First-principles data

| compound | space group | system | theory | remark | result |
|---|---|---|---|---|---|
| Y3ZrO6 | R-3 | (11-20) surface | r2SCAN+rVV10 | - | surface ionization energy 3.14 eV |
| BiAgCa | No. 186 | Ca antisite on the Ag site, in the growth that favours it most | r2SCAN+rVV10 with HSE06 band edges | - | formation energy with Fermi level in mid gap 1.49 eV |
| Hf$_{6}$Ge$_{2}$N | No. 162 | - | PET-MAD-S 1.6 (machine-learned potential) | - | formation energy -0.50 eV per atom |
| V3GeN | Cmcm | - | r2SCAN | - | bulk modulus 210 GPa |
| LiScO$_{2}$ (lithium scandate) | No. 141 | Sc vacancy defect | r2SCAN with HSE06 band edges | further charges may be stable | transition level above valence band (-2/-3) 1.75 eV; transition level below conduction band (-2/-3) 4.01 eV |
| sulvanite (VCu$_{3}$S$_{4}$) | - | vanadium antisite on the Cu site, in the growth that favours it most | r2SCAN with HSE06 band edges | - | formation energy with Fermi level at valence band top (charge +2) 1.28 eV; formation energy with Fermi level at valence band top (charge +1) 0.59 eV; formation energy with Fermi level at valence band top (charge 0) 1.45 eV; formation energy with Fermi level at valence band top (charge -1) 3.17 eV |
| ordered Mg$_{0.5}$Hg$_{0.5}$O | No. 15 | - | HSE06 | - | calculated least direct gap 3.72 eV; calculated band gap with spin-orbit coupling 3.28 eV; calculated least direct gap with spin-orbit coupling 3.61 eV |
| C$_{15}$H$_{16}$Cl$_{4}$S$_{2}$Sn | No. 15 | - | r2SCAN+rVV10 | - | field gradient Vzz (Sn) -5.14 ×10²¹ V/m²; field gradient's asymmetry (Sn) 0.23; field gradient Vzz (S) -16.1 ×10²¹ V/m²; field gradient's asymmetry (S) 0.83; quadrupole coupling size (S) 27.1 MHz; highest NQR line (S) 15.0 MHz |
| PdCoTe$_{4}$ | No. 12 | - | r2SCAN+rVV10 | - | exfoliation energy 36.4 meV/Å²; exfoliation energy 162 meV/atom; exfoliation energy from a better stacking 36.7 meV/Å²; layer states at Fermi level 0.28 per eV per atom; layer work function 5.07 eV |
| Au$_{5}$La$_{2}$Ge$_{3}$ | No. 72 | - | r2SCAN | - | plasma frequency 3.27 eV; rms Fermi velocity 4.68 ×10⁵ m/s; resistivity times mean free path 22.8 ×10⁻¹⁶ Ω m²; lowest plasma frequency 3.20 eV; highest plasma frequency 3.33 eV; resistivity times mean free path along best axis 22.0 ×10⁻¹⁶ Ω m² |
| CdO (cadmium(II) oxide) | No. 221 | - | r2SCAN + SOC | The undoped crystal's own electrons and holes change the coefficient by 10 μV/K or more up to 10²¹ per cm³ at 300 K, up to 10²¹ at 600 K and up to 10²¹ at 900 K, and the second set's often at heavier doping and lower temperature too. Those values hang on the overlap, and on giving electrons and holes the same relaxation time. r2SCAN can close a real gap. HSE06 gives these bands no gap | undoped conductivity over relaxation time (300 K) 25 ×10¹⁸ per Ω m s; undoped conductivity over relaxation time (600 K) 29 ×10¹⁸ per Ω m s; undoped conductivity over relaxation time (900 K) 34 ×10¹⁸ per Ω m s |
| Au$_{2}$ScSb | No. 123 | - | PBEsol | - | bulk modulus 115 GPa |